According to r²SCAN, Ca2Ag5Zn5 in Pmmm has a N(E_F) of 0.42 per eV per atom.
According to r²SCAN, Ti4V in P-1 (remark: metallic, and in good metals electrons carry most of the heat) has a Pugh ratio (K/G) of 3.40, a P-wave velocity V_P of 5.67 km s⁻¹, a transverse sound velocity of 2.61 km s⁻¹, a Debye-averaged speed of sound of 2.94 km s⁻¹, a T_Debye of 342 K and a minimum lattice thermal conductivity of 0.93 W/mK.
At the PBEsol+DMFT level, ZnTiIrGa in F-43m shows a max. long-lived d moment (PM state) of 0.030 μB and a largest instantaneous d-shell moment m_inst of 1.607 μB.
At the HSE level, Li5InO4 in P2/m shows a theoretical smallest valence-to-conduction band gap at the same k-point of 5.208 eV.
At the r2SCAN+U+rVV10 level, FeH2Cl2 in Cccm shows a largest magnetic moment from the spin density integrated over an atomic sphere of 3.50 μB.
According to r²SCAN, CsK(H6TeO6)(SO4) in P21/c has a Pugh ratio (K/G) of 2.43, a P-wave velocity V_P of 3.70 km s⁻¹, a transverse sound velocity of 1.91 km s⁻¹, a Debye-averaged speed of sound of 2.14 km s⁻¹, a T_Debye of 273 K and a minimum lattice thermal conductivity of 0.77 W/mK.
According to r²SCAN, Mg8NiIn2 in Immm has a N(E_F) of 0.37 per eV per atom.
According to r²SCAN, HfSnSe4 in P4122 has a net magnetic moment μ of 0.00 μ_B/atom.
At the r²SCAN level, Au2GaBi2 in C2/m shows a bare intraband plasma frequency ħω_p of 5.15 eV, a smallest eigenvalue of the unscreened plasma frequency tensor of 4.31 eV, a lowest plasmon excitation energy of 11.98 eV, a Q_LSP (−ε′/ε″) at 633 nm of 0.64, a solar absorptivity of the opaque material of 26 % and a daylight transmittance of a 10 nm film of 15 %.
According to HSE, a C–vacancy defect pair (C_B–V_N) in cubic boron nitride (remark: C_B–v_N(-2) can rearrange into a lower defect; the host may rearrange around C_B–v_N(-2); C_B–v_N can rearrange into a lower defect; v_N can rearrange into a lower defect) has an E_bind for Fermi energy at the conduction band edge (> 0 is attractive) of 3.54 eV.
According to r²SCAN, Y2Rh3Zn in P63/mmc has an interband ε_2 averaged over 800–2500 nm of 42.
According to r²SCAN, YNiSi in I41md has a hyperbolic bandwidth of 0.00 eV and an interband ε_2 averaged over 800–2500 nm of 34.
According to GGA-PBEsol, a (001) slab of RhNbO4 in P2/c (7.7 Å film) has a specific surface energy of 1.59 J/m².
At the HSE level, In2AlPSb2 in F222 shows a density of states within about 0.2 eV of the Fermi energy of 0.321 states/eV per atom.
At the r²SCAN level, Ba2YCu2F11 in P32 shows a spacing between the uppermost valence band and the next one of like spin of 0.00 eV and a depth of the opposite-spin valence-band top below the VBM of 0.10 eV.
According to SevenNet-l3i5 (machine-learned potential), LiSnN in P63mc has a V/N of 15.3 Å3/atom.
According to r²SCAN, MnFe14Ga in Cmmm has a site-projected magnetic moment of Mn of 3.17 μB and a site-projected magnetic moment of Ga of -0.14 μB.
According to r²SCAN, Pd2CuSb in Fm-3m has a B_0 of 142 GPa.
According to r2SCAN+rVV10, Na6MoAs4 in P63mc has a distance to the convex hull of 0.0 meV per atom, an E_coh of 2.80 eV/atom and a mass per unit volume of 3.26 g/cm3.
At the HSE level, Ca2Ge2Sb in P4/mbm shows a theoretical VBM–CBM gap of 0.00 eV.
According to OFR2, wurtz-stannite Cu2MgSiS4 has a formation energy from the elements of -0.75 eV/atom.
According to DFT-LDA, a free-standing 2D crystal of InSiTe3 (+1.5% biaxial strain in its plane) has a hole conductivity effective mass (directional harmonic mean) of 0.303 m₀, an elastic strain energy of 3.778 meV per atom and a mean in-plane stress (σ_xx + σ_yy)/2 (negative in compression) of 1.047 N/m.
According to HSE, CaIrO3-type magnesium metasilicate (+2.25% shear strain between [010] and [100]) has an average nearest-neighbor distance of 1.835 Å, a minimum distance from O to its nearest neighbors of 1.788 Å and a longest O–neighbour distance in the first coordination sphere of 1.808 Å.
According to r²SCAN, Y2CrFe in R3m has a Fermi-level DOS projected onto Y 4d orbitals (per eV per Y atom) of 0.91, a Fermi-level DOS projected onto Cr 3d orbitals (per eV per Cr atom) of 0.59 and a Fermi-level DOS projected onto Fe 3d orbitals (per eV per Fe atom) of 0.63.